Within DFT (r2SCAN), tetragonal SnSiS (space group P4/nmm, no. 129) is found to have a cell volume V (Z = 2) of 126.3 Å³.
Within MACE-MPA-0+D3(BJ) (machine-learned potential), tetragonal anhydrous magnesium sulfate (space group I41/amd, no. 141) is found to have a unit cell volume of 242.7 Å³ and a number of formula units Z of 4.
Within DFT (r2SCAN), orthorhombic Ba3Al2As4 (space group Pnma, no. 62) is found to have a unit cell volume of 1061 Å³ and a number of formula units Z of 4.
Within vdW-DF2, monoclinic AgZnCdGaTe4 (space group Pm, no. 6) is found to have a unit cell volume of 286.8 Å³, a number of formula units Z of 1 and a volume per atom of 35.85 Å³.
Within DFT (r2SCAN), cubic MnPt2Li (space group Fm-3m, no. 225) (remark: not the ground state) is found to have a volume of the conventional unit cell (16 atoms) of 225.0 Å³ and a volume per atom of 14.06 Å³.
Within hybrid DFT (HSE06), PtSnO (space group Pca21) is found to have a unit cell volume (12 atoms) of 192.1 Å³.
Within MACE-MPA-0+D3(BJ) (machine-learned potential), tetragonal Nb2Ir2GaSb (space group I-42d, no. 122) is found to have a volume of the unit cell of 457.0 Å³ and a number of formula units Z of 4.
Within r2SCAN+D3(BJ)-ATM, LuSbO4 (space group C2/c) is found to have a unit cell volume of 285.3 Å³, a number of atoms in the cell of 24 and a volume per atom of 11.89 Å³.
Within DFT (r2SCAN), trigonal Li3Y2Rh4 (space group P-3m1, no. 164) is found to have a volume of the conventional unit cell (9 atoms) of 147.3 Å³ and a volume per atom of 16.37 Å³.
Within DFT (PBEsol), CePdIn2 (space group Cmcm) is found to have a volume of the unit cell of 351.8 Å³, a number of atoms in the cell of 16 and a volume per atom of 21.99 Å³.
trigonal Rb2NaRhBr6 (space group P-3m1, no. 164) was studied in PET-MAD-S 1.6 (machine-learned potential), where its unit-cell volume (Z = 1) equals 327.5 Å³.
tetragonal Co2NiAl (space group P4/mmm, no. 123) was studied in r2SCAN+rVV10, where its conventional cell volume (Z = 1) equals 44.62 Å³.
Within r2SCAN+rVV10, hexagonal SnMoS4 (space group P-6m2, no. 187) is found to have a cell volume of 121.0 Å³, a number of atoms in the cell of 6 and a volume per atom of 20.16 Å³.
orthorhombic MgAg2SiS4 (space group Pmn21, no. 31) was studied in PET-OMat-S (machine-learned potential), where its unit cell volume (16 atoms) equals 353.2 Å³.
Within DFT (PBEsol), Mg4ZnO5 (space group C2/m) is found to have a cell volume V of 188.5 Å³ and a number of formula units Z of 2.
Within DFT (PBEsol), orthorhombic Pb3ZrSn2O9 (space group Amm2, no. 38) is found to have a cell volume of 421.1 Å³ and a number of atoms in the cell of 30.
Within DFT (r2SCAN), tetragonal Al2GeS (space group I-42d, no. 122) is found to have a unit cell volume of 350.2 Å³, a number of atoms in the cell of 16 and a volume per atom of 21.89 Å³.
rhombohedral Y2Rh3Ga (space group R-3m, no. 166) was studied in DFT (r2SCAN), where its volume of the conventional unit cell (hexagonal axes) equals 319.1 Å³ and its number of atoms in the cell equals 18.
cristobalite-type germanium oxide (space group P41212, no. 92) was studied in DFT (PBEsol), where its unit cell volume equals 178.2 Å³ and its number of formula units Z equals 4.
Within r2SCAN+rVV10, Rh (space group Fm-3m) is found to have a unit cell volume (4 atoms) of 54.64 Å³.
Within DFT (r2SCAN), Cd6S3Se2Te (space group P31m) is found to have a conventional cell volume of 336.5 Å³ and a number of formula units Z of 1.
Within AM05, rhombohedral CaYSe2 (space group R-3m, no. 166) is found to have a volume of the conventional unit cell (hexagonal axes, Z = 3) of 289.0 Å³ and a volume per atom of 24.08 Å³.
orthorhombic VNiSi (space group Pnma, no. 62) was studied in DFT (PBEsol), where its volume of the conventional unit cell equals 142.5 Å³ and its number of atoms in the cell equals 12.
monoclinic CdSn2O2Br2 (space group C2/m, no. 12) was studied in r2SCAN+rVV10, where its volume of the conventional unit cell equals 315.2 Å³ and its number of atoms in the cell equals 14.